First-principles data

Os2WMo2Cl15 (R32) by r2SCAN+U+rVV10 → cell volume (hexagonal axes) 2887 Å³, number of atoms in the cell 120
Ti2LaKO6 (I-42m) by DFT-PBEsol → cell volume (Z = 2) 234.1 Å³
sphalerite (zinc(II) sulfide) by PET-OMAD-S (machine-learned potential) → cell volume 153.8 Å³, number of atoms in the cell 8, volume per atom 19.22 Å³
MgLa3S4 (R-3m) by DFT-r2SCAN → cell volume (hexagonal axes, 24 atoms) 566.9 Å³
Sc2SiSe (R-3m) by DFT-PBEsol → cell volume (hexagonal axes, 12 atoms) 237.2 Å³, volume per atom 19.77 Å³
Sn2RuIrLaCa (Pmm2) by r2SCAN+rVV10+SOC → cell volume (6 atoms) 143.6 Å³
cubic perovskite NiAgF3 (Pm-3m) by HSE06+D3 → cell volume 61.50 Å³, number of formula units Z 1
barium iron arsenide (I4/mmm) by DFT-r2SCAN → cell volume 215.3 Å³, number of atoms in the cell 10
Ba2Sb2O5 (P21/c) by DFT-r2SCAN → cell volume 324.6 Å³, number of atoms in the cell 18
ZrNi4Sn (F-43m) by r2SCAN+rVV10 → cell volume (24 atoms) 321.4 Å³
TaGe (F-43m) by DFT-r2SCAN → cell volume (Z = 4) 196.4 Å³
CdHgTe2 (R3m) by DFT-PBEsol → cell volume (hexagonal axes) 824.0 Å³, number of formula units Z 6, volume per atom 34.33 Å³
AlMn22Er6 (Fm-3m) by DFT-PBE → cell volume 1717 Å³, number of formula units Z 4
Y2SbAs (P4/mmm) by vdW-DF-C09 → cell volume 105.7 Å³, number of atoms in the cell 4
AlSc2Si2 (Immm) by DFT-HSE06 → cell volume (10 atoms) 174.3 Å³, volume per atom 17.43 Å³
TiZrS2Se2 (P2/m) by DFT (LDA) → cell volume (6 atoms) 123.8 Å³
Ti3As (Pm-3n) by DFT-PBEsol → cell volume (8 atoms) 121.9 Å³, volume per atom 15.24 Å³
Ga4InP2As3 (R3m) by PET-OMat-S (machine-learned potential) → cell volume (hexagonal axes) 712.1 Å³, number of formula units Z 3
Hf6Sc13RbS32 (P-1) by r2SCAN+rVV10 → cell volume 1204 Å³, number of formula units Z 1
Sn2SeSC2N2F2 (Pmn21) by optPBE-vdW → cell volume 420.5 Å³, number of formula units Z 2
BiHgBaK (F-43m) by DFT-PBEsol → cell volume (Z = 4) 564.8 Å³, volume per atom 35.30 Å³
Ir3Zr2Ge (R-3m) by DFT-r2SCAN → cell volume (hexagonal axes, Z = 3) 298.4 Å³
AgPt2Sc (I4/mmm) by r2SCAN+SOC → cell volume 131.3 Å³, number of formula units Z 2
hexagonal lanthanum oxysulphide (P-3m1) by DFT-PBE → cell volume (Z = 1) 100.7 Å³, volume per atom 20.13 Å³